Calculated properties

We ran PET-OMat-S (machine-learned potential) on As_Co in CoSn2 in I4/mcm (substituted fraction x = 1/8) and found that its ΔE_sub is 1.59 eV.
When Ba2O6UY in I4/m is calculated with r2SCAN+U, the absolute difference between majority- and minority-spin VBM energies is 1.32 eV and the E_CBM(opposite spin) − E_CBM is 0.14 eV.
We ran PET-OMat-S (machine-learned potential) on Cu2Hf2Ta3Zr in I4mm and found that its E_form is 0.09 eV/atom.
We ran TASK on BaSnS2 in P21/c (on the r2SCAN+rVV10 structure) and found that its calculated direct gap Eg^dir is 2.91 eV. Measurements on it find a band gap of 2.4 eV (monoclinic).
When KVPO4·H2O in Pmn2_1 is calculated with r2SCAN+U, the total magnetic moment per atom is 0.00 Bohr magnetons per atom.
When C3In2N6 in R-3c is calculated with HSE06, the calculated bandgap is 3.37 eV.
We ran HSE06 on GaLuO6Te in P312 and found that its calculated direct gap Eg^dir is 5.24 eV, its calculated band gap with SOC is 5.05 eV and its calculated min. direct gap (incl. SOC) is 5.24 eV.
We ran r2SCAN+rVV10 on the 121Sb Mössbauer spectrum of AuSb2S2 in P21/m and found that its site-averaged isomer shift δIS (rel. to InSb) is -4.42 mm/s.
When Ge38Si16Te16.6S29.4 glass is calculated with HSE06 (remark: a learned potential made the glass), the calculated Eg excluding tail states is 1.649 eV.
When F5HgZn in C2/c is calculated with r2SCAN, the 400–700 nm absorption cross section per volume of a sphere in water in the small-particle limit is 23 μm²/μm³ and the 700–1350 nm absorption cross section per volume of a sphere in water in the small-particle limit is 18 μm²/μm³.
When BiO14Ru4Y3 in R-3m is calculated with r2SCAN (remark: without LO-TO splitting), the highest Γ-point phonon frequency is 686 cm⁻¹.
We ran r2SCAN on PdRh2Zn3 in P4/mmm and found that its compression modulus is 183 GPa.
When SrV7O12 in C2/m is calculated with r2SCAN+U (remark: has imaginary modes), the most negative phonon frequency is -401 cm⁻¹.
When CdInZr2 in Cmmm is calculated with r2SCAN, the real permittivity ε′ at 633 nm is 2.3 and the optical dielectric constant (imaginary part, 633 nm) is 14.
We ran r2SCAN on Ba2Sn3 in Cmce and found that its Ba-5d N(EF) per eV per Ba atom is 0.49, its Sn-5s N(EF) per eV per Sn atom is 0.058 and its Sn-5p N(EF) per eV per Sn atom is 0.56.
When CeO8S2Tl in R-3m is calculated with r2SCAN+U, the magnetic moment on the cerium atom is 0.96 μB.
When PbCaZnS3 in Cmcm is calculated with HLE16, the hole eff. mass (directional harmonic avg.) is 0.829 mₑ.
We ran rVV10 on ordered MoS0.5SeTe0.5 in Pm ((001) plane strained biaxially by -1%) and found that its min. optical phonon freq. at Γ (imag. as negative) is 101.0 cm⁻¹.
When PdRhScZr in F-43m is calculated with r2SCAN, the compression modulus is 148 GPa.
When the osmium(10-10)–ML WSi2N4 interface is calculated with r2SCAN+rVV10, the Wad (unrelaxed) is 0.528 J m⁻², the interlayer spacing at the contact is 2.996 Å, the work function Φ of the contact is 5.163 eV and the sheet-induced vacuum level shift is -1.172 eV.
We ran r2SCAN + SOC on O3-NaO2Rh (remark: The undoped crystal's own electrons and holes change the coefficient by 10 μV/K or more up to 10¹⁸ per cm³ at 900 K, and the second set's often at heavier doping and lower temperature too. Those values hang on the gap, and on giving electrons and holes the same relaxation time. r2SCAN usually makes a gap too narrow. HSE06 gives these bands a gap of 3.22 eV; The holes are so heavy that they may hop rather than move in bands, which the calculation assumes) and found that its S (undoped, 900 K) is -745 μV/K.
When AsBiSc4Se2 in P2/m is calculated with r2SCAN, the Sc-3d N(EF) per eV per Sc atom is 0.81, the Bi-6s N(EF) per eV per Bi atom is 0.003, the Bi-6p N(EF) per eV per Bi atom is 0.12, the As-4s N(EF) per eV per As atom is 0.004, the As-4p N(EF) per eV per As atom is 0.062 and the Se-4p N(EF) per eV per Se atom is 0.060.
When Li2PoS3 in P2_1/c is calculated with r2SCAN, the principal EFG component Vzz at the Po site is -31.8 ×10²¹ V/m² and the EFG asymmetry (Po) is 0.53.
We ran r2SCAN on Al6ScZr5 in Immm and found that its imaginary dielectric function ε2 (interband only) at 3 eV is 14 and its imaginary dielectric function ε2 (interband only) at 5 eV is 9.8.
We ran r2SCAN on Ra2AsI in R-3m and found that its atomic volume is 46.2 Å³/atom.
We ran r2SCAN on FeTa8 in I4/mmm and found that its elastic modulus c11 is 269 GPa, its elastic modulus c12 is 144 GPa, its elastic modulus c13 is 165 GPa, its elastic modulus c33 is 253 GPa, its elastic modulus c44 is 57.0 GPa and its elastic modulus c66 is 41.4 GPa.
We ran r2SCAN+rVV10 on the (11-20) surface plane of Te in R-3 (outermost layer Te, subsurface Te and Te) and found that its Te surface-atom displacement along the outward normal, referenced to the slab center is -0.52 Å.
When BiGeO6Sb in P-31c is calculated with r2SCAN, the static relative permittivity is 24.5.
We ran r2SCAN on PtTaTi2 in Ama2 and found that its principal EFG component Vzz at the Ta site is 28.4 ×10²¹ V/m², its EFG asymmetry (Ta) is 0.08, its unsigned quadrupole coupling constant (QCC) of Ta is 2180 MHz and its max. NQR freq. (Ta) is 467 MHz.
When Pt2Rh5Ru in I4/mmm is calculated with r2SCAN, the shear modulus μ is 149 GPa, the Young's modulus E is 380 GPa, the Poisson's ratio σ is 0.28, the theoretical density is 14.8 g cm⁻³, the modulus of hydrostatic compression is 285 GPa and the universal elastic anisotropy (AU) is 0.23.
When ordered Cs0.25Rb0.5K0.25I in P2/m is calculated with r2SCAN+rVV10, the principal EFG component Vzz at the Cs site is -1.42 ×10²¹ V/m², the EFG asymmetry (Cs) is 0.23, the unsigned quadrupole coupling constant (QCC) of Cs is 0.118 MHz, the max. NQR freq. (Cs) is 0.025 MHz, the principal EFG component Vzz at the K site is 0.21 ×10²¹ V/m² and the EFG asymmetry (K) is 0.34.
We ran PBEsol on Al3LaPd2 in P6/mmm and found that its E_form is -0.85 eV/atom.